First-principles data

Task: estimate the r2SCAN+rVV10 result for tetragonal YCr2As3 (space group #139).
Answer: unit cell volume 291.2 Å³ and number of atoms in the cell 12

Task: estimate the r2SCAN+rVV10 result for triclinic BaV2O2F8 (space group #2).
Answer: unit cell volume 169.7 Å³ and number of formula units Z 1

Task: estimate the GGA-PBEsol result for monoclinic ordered YScAl0.5In0.5N3 (space group #10).
Answer: unit cell volume 145.4 Å³ and number of atoms in the cell 12

Task: estimate the r2SCAN+rVV10 result for triclinic C14H15ClCuN2O7 (space group #2).
Answer: unit cell volume 744.8 Å³, number of atoms in the cell 80 and volume per atom 9.310 Å³

Q: What does r2SCAN+rVV10 give for orthorhombic LiAlSiS4 (space group #20)?
A: The unit cell volume is 599.5 Å³ and the number of formula units Z is 4.

Task: estimate the GGA-PBEsol result for Ba2TiPbO6 (space group Amm2).
Answer: unit cell volume (Z = 2) 287.9 Å³ and volume per atom 14.40 Å³

Q: What does r2SCAN+rVV10 give for orthorhombic CaGdCuTe3 (space group #63)?
A: The unit cell volume (24 atoms) is 681.6 Å³ and the volume per atom is 28.40 Å³.

Q: What does r2SCAN meta-GGA give for Ca12TcIr11 (space group P-31m)?
A: The unit cell volume (24 atoms) is 585.8 Å³.

Task: estimate the r2SCAN meta-GGA result for triclinic CoGa5(BO3)6 (space group #2).
Answer: unit cell volume 253.5 Å³, number of atoms in the cell 30 and volume per atom 8.450 Å³

Task: estimate the GGA-PBE result for rhombohedral ordered Ga0.5Al0.5As0.5Sb0.5 (space group #160).
Answer: unit cell volume (hexagonal axes, 12 atoms) 320.7 Å³

Q: What does GGA-PBEsol give for tetragonal Na2ZnSiSe4 (space group #121)?
A: The unit cell volume (Z = 2) is 413.6 Å³.

Task: estimate the GGA-PBE result for cubic Nd4NiCd (space group #216).
Answer: unit cell volume 2708 Å³ and number of atoms in the cell 96

Q: What does r2SCAN meta-GGA give for ZnPt2Ga (space group I4/mmm)?
A: The unit cell volume (Z = 2) is 115.2 Å³.

Task: estimate the SCAN result for SrMg2N2 (space group P-3m1).
Answer: unit cell volume 71.00 Å³ and number of atoms in the cell 5

Q: What does LAK give for tetragonal BaAuCuGe2 (space group #119)?
A: The unit cell volume is 226.9 Å³ and the number of atoms in the cell is 10.

Q: What does GFN1-xTB (tight binding) give for RuNi3Si8 (space group P4/mmm)?
A: The unit cell volume (12 atoms) is 182.2 Å³.

Task: estimate the r2SCAN meta-GGA result for elpasolite-type (NH4)2NaFeF6.
Answer: unit cell volume 618.5 Å³ and number of atoms in the cell 72

Task: estimate the r2SCAN meta-GGA result for tetragonal NiCu2Zn3 (space group #123).
Answer: unit cell volume 72.96 Å³, number of formula units Z 1 and volume per atom 12.16 Å³

Task: estimate the r2SCAN meta-GGA result for Ga5InP6 (space group P3m1).
Answer: unit cell volume (12 atoms) 253.4 Å³

Task: estimate the r2SCAN meta-GGA result for tetragonal LaRhC2 (space group #76).
Answer: unit cell volume 242.9 Å³ and number of formula units Z 4

Q: What does HSE06 hybrid DFT give for In2Al3P4Sb (space group R3m)?
A: The unit cell volume (hexagonal axes) is 725.7 Å³ and the number of formula units Z is 3.

Task: estimate the r2SCAN meta-GGA result for beta-Nb2N (space group #162).
Answer: unit cell volume (Z = 3) 121.2 Å³

Task: estimate the r2SCAN meta-GGA result for TiV2O4 (space group Imma).
Answer: unit cell volume (28 atoms) 304.4 Å³

Q: What does PBEsol+D3(BJ) give for hexagonal MgAl2P2 (space group #194)?
A: The unit cell volume (10 atoms) is 187.0 Å³ and the volume per atom is 18.70 Å³.